First-principles data

compound & symmetry & theory & remark & result \\
\hline
Nb$_{2}$Mn$_{2}$Fe$_{2}$Si$_{5}$ & Ibam & r²SCAN & - & cell volume V (Z = 4) 568.5 Å³ \\
Mg2Ti4CN & P-3m1 & r²SCAN & - & cell volume V 120.3 Å³; number of formula units Z 1 \\
Zr2Pb & I4/mcm & OFR2 & - & cell volume V (Z = 4) 279.4 Å³ \\
LiCd$_{5}$Ag$_{6}$Sn$_{4}$ & Fmm2 & PET-MAD-S 1.6 (machine-learned potential) & doubtful: it relaxed to a cell whose proportions differ from the given one's by over 8% & cell volume V (64 atoms) 1308 Å³; volume per atom 20.44 Å³ \\
sulvanite-type Cu$_{3}$TaS$_{4}$ & P$\bar{4}$3m & r²SCAN & - & cell volume V 165.8 Å³; number of atoms in the cell 8; volume per atom 20.72 Å³ \\
Hg$_{4}$TeSe$_{3}$ & Pm & HSE06+D3(BJ) & - & cell volume V (8 atoms) 220.8 Å³ \\
RbNb$_{2}$O$_{6}$ & Fd$\bar{3}$m & LDA & - & cell volume V (Z = 8) 1120 Å³ \\
YBi$_{5}$Sc$_{2}$O$_{12}$ & P1 & PBEsol & - & cell volume V (Z = 1) 306.0 Å³ \\
YPd$_{14}$Bi & P4/mmm & r²SCAN & - & cell volume V 256.3 Å³; number of formula units Z 1 \\
CsTeOF$_{5}$ & P1 & r²SCAN & - & cell volume V (Z = 1) 146.0 Å³; volume per atom 18.25 Å³ \\
RbCoO$_{2}$ & Ima2 & r²SCAN+U & - & cell volume V 266.6 Å³; number of formula units Z 4 \\
CsCl-type AuZn & - & PBE & - & cell volume V (Z = 1) 32.37 Å³ \\